In<sub>2</sub>SnTe (I-42d, tetragonal) by r²SCAN => total magnetic moment 0.00 μB/formula unit
HfTaSe<sub>4</sub> (Pm, monoclinic) by r²SCAN (remark: the magnetic order is undecided) => magnetic moment 1.00 μB per formula unit
ScInGaCrO<sub>6</sub> (R3, rhombohedral) by LDA+U (remark: another spin order may be lower) => total magnetic moment 3.0 μB per formula unit
Cu<sub>3</sub>TaO<sub>4</sub> (I23, cubic) by r2SCAN+U => magnetic moment 0.00 μB/formula unit
monoclinic Hf2VPtSe6Te2 (Pm) by mTASK (remark: another spin order may be lower) => total magnetic moment 1.37 μB per formula unit
V2ZrS4Te2 (P-3m1) by LDA (remark: another spin order may be lower) => net magnetic moment 2.12 μB/formula unit
Ge<sub>6</sub>SiO<sub>8</sub> (P6<sub>3</sub>mc, hexagonal) by r²SCAN => magnetic moment 0.00 μB/formula unit
Cu<sub>2</sub>Ge<sub>2</sub>O<sub>5</sub> (P2/m, monoclinic) by r²SCAN => magnetic moment per formula unit 0.00 μB